Computed values

HSE06 + spin-orbit coupling predicts that electrons in HgCd3O4 [Pmn21] has a highest power factor normalised by the relaxation time at room temperature of 1.3 ×10¹⁰ W/(m K² s), a highest power factor normalised by the relaxation time at 600 K of 3.6 ×10¹⁰ W/(m K² s) and a highest power factor normalised by the relaxation time at 900 K of 6.9 ×10¹⁰ W/(m K² s). HSE06 + spin-orbit coupling gives p-type conduction in Ta2NiRuSn2 [I-42d] a maximum power factor divided by relaxation time at room temperature with a Seebeck coefficient magnitude of at least 100 μV/K of 14 ×10¹⁰ W/(m K² s). HSE06 + spin-orbit coupling gives holes in Cu2BeSiTe4 [I-42m] a highest power factor normalised by the relaxation time at room temperature of 4.8 ×10¹⁰ W/(m K² s), a highest power factor normalised by the relaxation time at 600 K of 18 ×10¹⁰ W/(m K² s) and a highest power factor normalised by the relaxation time at 900 K of 40 ×10¹⁰ W/(m K² s). r2SCAN + spin-orbit coupling gives holes in SrSnV2O8 [C2/c] a highest power factor normalised by the relaxation time at room temperature of 11 ×10¹⁰ W/(m K² s), a highest power factor normalised by the relaxation time at 600 K of 19 ×10¹⁰ W/(m K² s) and a highest power factor normalised by the relaxation time at 900 K of 21 ×10¹⁰ W/(m K² s). r2SCAN + spin-orbit coupling predicts that electrons in Hf2TiNi2Pd2As4 [Pm] (remark: The undoped crystal's own electrons and holes change the coefficient by 10 μV/K or more up to 10²⁰ per cm³ at 300 K, up to 10²¹ at 600 K and up to 10²¹ at 900 K, and the second set's often at heavier doping and lower temperature too. Those values hang on the overlap, and on giving electrons and holes the same relaxation time. r2SCAN can close a real gap. HSE06 gives these bands no gap) has a highest power factor normalised by the relaxation time at room temperature of 6.8 ×10¹⁰ W/(m K² s), a highest power factor normalised by the relaxation time at 600 K of 10 ×10¹⁰ W/(m K² s) and a highest power factor normalised by the relaxation time at 900 K of 6.3 ×10¹⁰ W/(m K² s). r2SCAN + spin-orbit coupling predicts that n-type conduction in Sr2CaPN [P4/mmm] (remark: The undoped crystal's own electrons and holes change the coefficient by 10 μV/K or more up to 10¹⁸ per cm³ at 900 K, and the second set's often at heavier doping and lower temperature too. Those values hang on the gap, and on giving electrons and holes the same relaxation time. r2SCAN usually makes a gap too narrow. HSE06 gives these bands a gap of 1.06 eV) has a maximum power factor divided by relaxation time at room temperature with a Seebeck coefficient magnitude of at least 100 μV/K of 1.9 ×10¹⁰ W/(m K² s), a maximum power factor divided by relaxation time at 600 K with a Seebeck coefficient magnitude of at least 100 μV/K of 8.7 ×10¹⁰ W/(m K² s) and a maximum power factor divided by relaxation time at 900 K with a Seebeck coefficient magnitude of at least 100 μV/K of 24 ×10¹⁰ W/(m K² s). HSE06 + spin-orbit coupling gives n-type conduction in SrZr(AsO4)2 [C2/m] a highest power factor normalised by the relaxation time at room temperature of 7.3 ×10¹⁰ W/(m K² s), a highest power factor normalised by the relaxation time at 600 K of 15 ×10¹⁰ W/(m K² s) and a highest power factor normalised by the relaxation time at 900 K of 21 ×10¹⁰ W/(m K² s). HSE06 + spin-orbit coupling gives p-type conduction in K-dawsonite (KAl(CO3)(OH)2) a highest power factor normalised by the relaxation time at room temperature of 6.9 ×10¹⁰ W/(m K² s), a highest power factor normalised by the relaxation time at 600 K of 10 ×10¹⁰ W/(m K² s) and a highest power factor normalised by the relaxation time at 900 K of 9.9 ×10¹⁰ W/(m K² s). r2SCAN + spin-orbit coupling gives n-type conduction in barite-type BaBeF4 a highest power factor normalised by the relaxation time at room temperature of 3.1 ×10¹⁰ W/(m K² s), a highest power factor normalised by the relaxation time at 600 K of 8.3 ×10¹⁰ W/(m K² s) and a highest power factor normalised by the relaxation time at 900 K of 14 ×10¹⁰ W/(m K² s). r2SCAN + spin-orbit coupling predicts that p-type conduction in wurtzite GaAs (remark: The undoped crystal's own electrons and holes change the coefficient by 10 μV/K or more up to 10¹⁸ per cm³ at 900 K, and the second set's often at heavier doping and lower temperature too. Those values hang on the gap, and on giving electrons and holes the same relaxation time. r2SCAN usually makes a gap too narrow. HSE06 gives these bands a gap of 1.23 eV) has a highest power factor normalised by the relaxation time at room temperature of 4.2 ×10¹⁰ W/(m K² s), a highest power factor normalised by the relaxation time at 600 K of 16 ×10¹⁰ W/(m K² s) and a highest power factor normalised by the relaxation time at 900 K of 33 ×10¹⁰ W/(m K² s). r2SCAN + spin-orbit coupling predicts that p-type conduction in CaSn4Se5 [Immm] (remark: The undoped crystal's own electrons and holes change the coefficient by 10 μV/K or more up to 10¹⁸ per cm³ at 300 K, up to 10¹⁹ at 600 K and up to 10¹⁹ at 900 K, and the second set's often at heavier doping and lower temperature too. Those values hang on the gap, and on giving electrons and holes the same relaxation time. r2SCAN usually makes a gap too narrow. HSE06 gives these bands a gap of 0.23 eV) has a highest power factor normalised by the relaxation time at room temperature of 5.4 ×10¹⁰ W/(m K² s), a highest power factor normalised by the relaxation time at 600 K of 17 ×10¹⁰ W/(m K² s) and a highest power factor normalised by the relaxation time at 900 K of 33 ×10¹⁰ W/(m K² s). r2SCAN + spin-orbit coupling predicts that p-type conduction in Na2ZnGe [Cmcm] (remark: The undoped crystal's own electrons and holes change the coefficient by 10 μV/K or more up to 10²⁰ per cm³ at 300 K, up to 10²⁰ at 600 K and up to 10²⁰ at 900 K, and the second set's often at heavier doping and lower temperature too. Those values, of which some even have their sign reversed, hang on the overlap, and on giving electrons and holes the same relaxation time. r2SCAN can close a real gap. HSE06 gives these bands no gap) has a highest power factor normalised by the relaxation time at room temperature of 2.2 ×10¹⁰ W/(m K² s), a highest power factor normalised by the relaxation time at 600 K of 11 ×10¹⁰ W/(m K² s) and a highest power factor normalised by the relaxation time at 900 K of 25 ×10¹⁰ W/(m K² s). r2SCAN + spin-orbit coupling predicts that p-type conduction in CaZn(SO4)2 [C2/m] has a highest power factor normalised by the relaxation time at room temperature of 11 ×10¹⁰ W/(m K² s), a highest power factor normalised by the relaxation time at 600 K of 28 ×10¹⁰ W/(m K² s) and a highest power factor normalised by the relaxation time at 900 K of 34 ×10¹⁰ W/(m K² s). HSE06 + spin-orbit coupling predicts that electrons in Ba2Cu2TeSF2 [P4mm] has a maximum power factor divided by relaxation time at room temperature with a Seebeck coefficient magnitude of at least 100 μV/K of 3.4 ×10¹⁰ W/(m K² s) and a maximum power factor divided by relaxation time at 600 K with a Seebeck coefficient magnitude of at least 100 μV/K of 11 ×10¹⁰ W/(m K² s). r2SCAN + spin-orbit coupling gives p-type conduction in Ca2ZrTiO6 [P2_1/c] a highest power factor normalised by the relaxation time at room temperature of 19 ×10¹⁰ W/(m K² s), a highest power factor normalised by the relaxation time at 600 K of 29 ×10¹⁰ W/(m K² s) and a highest power factor normalised by the relaxation time at 900 K of 33 ×10¹⁰ W/(m K² s). HSE06 + spin-orbit coupling predicts that p-type conduction in Bi4O4Se3 [Amm2] has a highest power factor normalised by the relaxation time at room temperature of 8.9 ×10¹⁰ W/(m K² s), a highest power factor normalised by the relaxation time at 600 K of 17 ×10¹⁰ W/(m K² s) and a highest power factor normalised by the relaxation time at 900 K of 22 ×10¹⁰ W/(m K² s). HSE06 + spin-orbit coupling gives electrons in CaZn7O8 [P3m1] a highest power factor normalised by the relaxation time at room temperature of 2.1 ×10¹⁰ W/(m K² s), a highest power factor normalised by the relaxation time at 600 K of 5.9 ×10¹⁰ W/(m K² s) and a highest power factor normalised by the relaxation time at 900 K of 11 ×10¹⁰ W/(m K² s). r2SCAN + spin-orbit coupling gives holes in zinc-blende AlAs [F-43m] a highest power factor normalised by the relaxation time at room temperature of 11 ×10¹⁰ W/(m K² s), a highest power factor normalised by the relaxation time at 600 K of 40 ×10¹⁰ W/(m K² s) and a highest power factor normalised by the relaxation time at 900 K of 77 ×10¹⁰ W/(m K² s). r2SCAN + spin-orbit coupling predicts that n-type conduction in ZrS2 [R-3m] (remark: The undoped crystal's own electrons and holes change the coefficient by 10 μV/K or more up to 10¹⁸ per cm³ at 900 K, and the second set's often at heavier doping and lower temperature too. Those values hang on the gap, and on giving electrons and holes the same relaxation time. r2SCAN usually makes a gap too narrow. HSE06 gives these bands a gap of 1.58 eV) has a highest power factor normalised by the relaxation time at room temperature of 14 ×10¹⁰ W/(m K² s), a highest power factor normalised by the relaxation time at 600 K of 39 ×10¹⁰ W/(m K² s) and a highest power factor normalised by the relaxation time at 900 K of 72 ×10¹⁰ W/(m K² s). r2SCAN + spin-orbit coupling gives n-type conduction in tetragonal CaWO4 a highest power factor normalised by the relaxation time at room temperature of 8.7 ×10¹⁰ W/(m K² s), a highest power factor normalised by the relaxation time at 600 K of 16 ×10¹⁰ W/(m K² s) and a highest power factor normalised by the relaxation time at 900 K of 18 ×10¹⁰ W/(m K² s). HSE06 + spin-orbit coupling predicts that holes in BaZnO2 [Cmcm] has a highest power factor normalised by the relaxation time at room temperature of 13 ×10¹⁰ W/(m K² s), a highest power factor normalised by the relaxation time at 600 K of 26 ×10¹⁰ W/(m K² s) and a highest power factor normalised by the relaxation time at 900 K of 45 ×10¹⁰ W/(m K² s). r2SCAN + spin-orbit coupling gives p-type conduction in Cu2ZnSiTeS3 [Cm] (remark: The undoped crystal's own electrons and holes change the coefficient by 10 μV/K or more up to 10¹⁸ per cm³ at 900 K, and the second set's often at heavier doping and lower temperature too. Those values hang on the gap, and on giving electrons and holes the same relaxation time. r2SCAN usually makes a gap too narrow. HSE06 gives these bands a gap of 1.84 eV) a highest power factor normalised by the relaxation time at room temperature of 20 ×10¹⁰ W/(m K² s), a highest power factor normalised by the relaxation time at 600 K of 37 ×10¹⁰ W/(m K² s) and a highest power factor normalised by the relaxation time at 900 K of 50 ×10¹⁰ W/(m K² s). r2SCAN + spin-orbit coupling predicts that n-type conduction in CoAsS [P2_13] (remark: The undoped crystal's own electrons and holes change the coefficient by 10 μV/K or more up to 10¹⁹ per cm³ at 900 K, and the second set's often at heavier doping and lower temperature too. Those values hang on the gap, and on giving electrons and holes the same relaxation time. r2SCAN usually makes a gap too narrow. HSE06 gives these bands a gap of 1.72 eV) has a highest power factor normalised by the relaxation time at room temperature of 24 ×10¹⁰ W/(m K² s), a highest power factor normalised by the relaxation time at 600 K of 57 ×10¹⁰ W/(m K² s) and a highest power factor normalised by the relaxation time at 900 K of 80 ×10¹⁰ W/(m K² s). HSE06 + spin-orbit coupling gives n-type conduction in wurtsalt ZnZrN2 [P3m1] a highest power factor normalised by the relaxation time at room temperature of 59 ×10¹⁰ W/(m K² s), a highest power factor normalised by the relaxation time at 600 K of 100 ×10¹⁰ W/(m K² s) and a highest power factor normalised by the relaxation time at 900 K of 130 ×10¹⁰ W/(m K² s). r2SCAN + spin-orbit coupling predicts that n-type conduction in CsTaB2O6 [Pmn2_1] has a highest power factor normalised by the relaxation time at room temperature of 7.2 ×10¹⁰ W/(m K² s), a highest power factor normalised by the relaxation time at 600 K of 19 ×10¹⁰ W/(m K² s) and a highest power factor normalised by the relaxation time at 900 K of 31 ×10¹⁰ W/(m K² s). HSE06 + spin-orbit coupling predicts that p-type conduction in TiP2O6F2 [P-3m1] has a highest power factor normalised by the relaxation time at room temperature of 9.7 ×10¹⁰ W/(m K² s), a highest power factor normalised by the relaxation time at 600 K of 18 ×10¹⁰ W/(m K² s) and a highest power factor normalised by the relaxation time at 900 K of 24 ×10¹⁰ W/(m K² s). HSE06 + spin-orbit coupling predicts that n-type conduction in AlSiSe3 [P-31m] has a maximum power factor divided by relaxation time at room temperature with a Seebeck coefficient magnitude of at least 100 μV/K of 1.8 ×10¹⁰ W/(m K² s) and a maximum power factor divided by relaxation time at 600 K with a Seebeck coefficient magnitude of at least 100 μV/K of 49 ×10¹⁰ W/(m K² s). r2SCAN + spin-orbit coupling predicts that electrons in InAlSe2 [I4/mcm] (remark: The undoped crystal's own electrons and holes change the coefficient by 10 μV/K or more up to 10²⁰ per cm³ at 300 K, up to 10²⁰ at 600 K and up to 10²⁰ at 900 K, and the second set's often at heavier doping and lower temperature too. Those values, of which some even have their sign reversed, hang on the overlap, and on giving electrons and holes the same relaxation time. r2SCAN can close a real gap. HSE06 gives these bands no gap) has a highest power factor normalised by the relaxation time at room temperature of 1.5 ×10¹⁰ W/(m K² s), a highest power factor normalised by the relaxation time at 600 K of 5.0 ×10¹⁰ W/(m K² s) and a highest power factor normalised by the relaxation time at 900 K of 8.9 ×10¹⁰ W/(m K² s). r2SCAN + spin-orbit coupling predicts that electrons in CaAu2F12 [P-4m2] has a highest power factor normalised by the relaxation time at room temperature of 7.6 ×10¹⁰ W/(m K² s), a highest power factor normalised by the relaxation time at 600 K of 15 ×10¹⁰ W/(m K² s) and a highest power factor normalised by the relaxation time at 900 K of 18 ×10¹⁰ W/(m K² s). HSE06 + spin-orbit coupling predicts that n-type conduction in BaNb2O3(PO4)2 [R-3m] has a highest power factor normalised by the relaxation time at room temperature of 31 ×10¹⁰ W/(m K² s), a highest power factor normalised by the relaxation time at 600 K of 63 ×10¹⁰ W/(m K² s) and a highest power factor normalised by the relaxation time at 900 K of 85 ×10¹⁰ W/(m K² s). HSE06 + spin-orbit coupling gives p-type conduction in perovskite SrBiO3 a highest power factor normalised by the relaxation time at room temperature of 22 ×10¹⁰ W/(m K² s), a highest power factor normalised by the relaxation time at 600 K of 47 ×10¹⁰ W/(m K² s) and a highest power factor normalised by the relaxation time at 900 K of 63 ×10¹⁰ W/(m K² s). HSE06 + spin-orbit coupling predicts that p-type conduction in NaBa3TaO6 [R-3c] (remark: The holes are so heavy that they may hop rather than move in bands, which the calculation assumes) has a highest power factor normalised by the relaxation time at room temperature of 14 ×10¹⁰ W/(m K² s), a highest power factor normalised by the relaxation time at 600 K of 15 ×10¹⁰ W/(m K² s) and a highest power factor normalised by the relaxation time at 900 K of 14 ×10¹⁰ W/(m K² s).